DFT results

Formula & Symmetry & Theory & Remark & Result \\
\hline
tetragonal MnGaAl & P42/mmc, #131 & AM05 & other calculations of this phase find no net moment & total magnetic moment 1.26 μB per formula unit \\
Li5BN4 & P4/mmm & r²SCAN & - & net moment m per formula unit 0.00 μ_B \\
Mg2CdBi2 & P-4m2 & r²SCAN & - & net magnetisation 0.00 μB per formula unit \\
orthorhombic HgTeS3 & Pnma, #62 & r2SCAN+rVV10 & - & total magnetic moment 0.00 μB/formula unit \\
CoNiAl2 & Fm-3m & r²SCAN & - & total spin moment per formula unit 1.26 μB \\
trigonal CoPtNi & P3m1, #156 & GGA-PBEsol & another spin order may be lower & total magnetic moment per formula unit 2.74 μB \\
monoclinic LiBaPO4 & - & GGA-PBE & - & total magnetic moment 0.00 μB per formula unit \\
chalcopyrite CuBSe2 & - & r2SCANh & - & total magnetic moment per formula unit 0.00 μB \\
tetragonal YNi2B3 & I4/mmm, #139 & r²SCAN & the magnetic order is undecided & total magnetic moment 0.00 μB per formula unit \\
trigonal NaNb24C12O8 & P-3m1, #164 & r²SCAN & - & net magnetisation 0.00 μB per formula unit \\
cubic InP & F-43m, #216 & r²SCAN & - & total spin moment per formula unit 0.00 μB \\
CrGa & Fd-3m & GGA-PBEsol & - & net moment m per formula unit 0.00 μ_B \\
monoclinic Mn4P3 & C2/m, #12 & HSE & other calculations of this phase find no net moment & total magnetic moment per formula unit 10.24 μB \\
triclinic P2S7 & P-1, #2 & r2SCAN+D4 & - & net moment per formula unit 0.00 μB \\
TiSi2 & Fm-3m & r²SCAN & another spin order may be lower & total spin moment 0.71 μB/formula unit \\
tetragonal Zr2Ni2Sn & P4/mbm, #127 & r²SCAN & - & total magnetic moment 0.00 μB/formula unit \\
hexagonal Hf2FeAs2 & P63/mmc, #194 & r²SCAN & - & net moment m per formula unit 0.00 μ_B \\
orthorhombic K2Te3 & Pnma, #62 & r2SCAN+rVV10 & - & net magnetic moment 0.00 μB per formula unit \\
trigonal Pt3Sn2Se6 & P3m1, #156 & HSE & - & net moment per formula unit 0.00 μB \\
monoclinic CrAg5 & C2/m, #12 & LAK & - & total magnetic moment per formula unit 0.00 μB \\
ZnSnP2 & R3m & r2SCAN+rVV10 & - & total spin moment per formula unit 0.00 μB \\
orthorhombic Ca2CuFe2O5 & Cmmm, #65 & r²SCAN & - & total magnetic moment per formula unit 0.00 μB \\
trigonal CuInP2Se6 & P31c, #159 & GGA-PBE & - & magnetic moment per formula unit 0.00 μB \\
rhombohedral Sc6IrO12 & R-3, #148 & r²SCAN & the magnetic order is undecided & net moment m per formula unit 3.00 μ_B \\
tetragonal KNa2PS4 & P-421c, #114 & r²SCAN & - & magnetic moment 0.00 μB/formula unit \\
monoclinic Ti6P2N & C2/m, #12 & r²SCAN & - & magnetic moment 0.00 μB/formula unit \\
orthorhombic W2Mo2RuRhCo10 & Imm2, #44 & r²SCAN & another spin order may be lower & magnetic moment per formula unit 5.36 μB \\
Cs2RbCoO6 & Fm-3m & TASK & another spin order may be lower & net moment per formula unit 5.99 μB \\
tetragonal Cu2Mn2AsSb & P4mm, #99 & DFT-LDA & not the ground state & magnetic moment 7.46 μB/formula unit \\
trigonal Mg6Si4C4O7 & P-3m1, #164 & r²SCAN & - & magnetic moment per formula unit 0.00 μB \\
EuBiW2O9 & Pnma & r2SCANh & - & net magnetic moment 6.00 μB/formula unit \\
cubic CsMnCrBr6 & F-43m, #216 & r2SCAN+U+rVV10 & - & magnetic moment 8.00 μB per formula unit \\